Calculations on BaRh2Ge4S6 (space group Pbca) with r²SCAN+rVV10 yield a bulk modulus of 84 GPa. With r²SCAN, we obtain for KNaZnO₂ (space group C2/c, No. 15) a vibrational free energy (50 K) of 45 meV/atom, a vibrational free energy (100 K) of 43 meV/atom, a vibrational free energy (200 K) of 28 meV/atom, a vibrational free energy (298 K) of 4 meV/atom, a vibrational free energy (600 K) of -108 meV/atom and a vibrational free energy (1000 K) of -316 meV/atom. With r²SCAN+rVV10, we obtain for ordered Sr₀.₅Ca₀.₅CeAs₂ (space group P2/m, No. 10) an electrons per atom (filled shells, Ce 5d) of 2.3, an electrons per atom (filled shells, Ce 4f) of 1.0, a band centre from the valence band top (filled shells, Ce 4f) of -0.49 eV, an electrons per atom (filled shells, As 4s) of 1.6, a band centre from the valence band top (filled shells, As 4s) of -9.28 eV and an electrons per atom (filled shells, As 4p) of 4.1. Calculations on KCd₄P₃ (space group R3̄m, No. 166) with r²SCAN yield a field gradient Vzz (K) of -1.06 ×10²¹ V/m², a field gradient's asymmetry (K) of 0.00, a quadrupole coupling size (K) of 1.55 MHz and a highest NQR line (K) of 0.774 MHz. With r²SCAN+D4, we obtain for LiEuPSe4 (space group Ama2) a volume of 25.4 Å³/atom. With r²SCAN, we obtain for BaSrAuO3 (space group C2/m) an elastic constant (C46) of 9.1 GPa. With PET-MAD-S 1.6 (machine-learned potential), we obtain for Y₂Sc₂CSb₂ (space group I4/mmm, No. 139) a volume of 22.6 Å³/atom. With SCAN, we obtain for ZnGeF₆ (space group P3̄1c, No. 163) (remark: doubtful) a hole mass (harmonic mean over directions) of 5.393 m_e.